r²SCAN predicts that AlBa₂O₆Ru in P4/mmm has a D_calc of 6.71 g cm⁻³, a formation energy ΔE_cp relative to the most competing phases of 31 meV per atom and a cohesive energy E_c of 5.60 eV/atom.
r²SCAN+rVV10 predicts that Bi2UO6 in P-3m1 has a D_calc of 10.09 g cm⁻³ and a cohesive energy E_c of 5.40 eV/atom.
r²SCAN predicts that Nb₃O₁₀Pb₂Tl in P3m1 has a D_calc of 7.67 g cm⁻³, a formation energy ΔE_cp relative to the most competing phases of 17 meV per atom and a cohesive energy E_c of 5.81 eV/atom.
r²SCAN gives AgCs₂CuO₂ in Amm2 a D_calc of 4.64 g cm⁻³, a formation energy ΔE_cp relative to the most competing phases of 20 meV per atom and a cohesive energy E_c of 3.26 eV/atom.
r²SCAN gives Cu₄FeLiO₈ in C2/m a D_calc of 5.44 g cm⁻³, a formation energy ΔE_cp relative to the most competing phases of 70 meV per atom, a cohesive energy E_c of 4.12 eV/atom and a N(E_F) of 0.37 per eV per atom.
r²SCAN gives rock-salt CSi a D_calc of 4.08 g cm⁻³, a formation energy ΔE_cp relative to the most competing phases of 825 meV per atom, a cohesive energy E_c of 5.62 eV/atom and a N(E_F) of 0.12 per eV per atom. Experimentally, CSi (phase not stated) has a cohesive energy of 1185 kJ/mol, or 6.141 eV per atom. Experimentally, CSi (α, P63mc) has a density of 3.18 g/cm³ (single crystal, whisker).
r²SCAN+U gives F₅FeK₂ in P4/mmm a D_calc of 2.75 g cm⁻³ and a formation energy ΔE_cp relative to the most competing phases of 40 meV per atom. In experiments on F5FeK2 (orthorhombic, Pn2_1a, Pna21), the density is 3.16 g/cm³ (measured density).
r²SCAN gives Mg₂Ni₃Si₅ in Ibam (NM calculation) a D_calc of 4.37 g cm⁻³, a cohesive energy E_c of 4.39 eV/atom and a N(E_F) of 0.33 per eV per atom.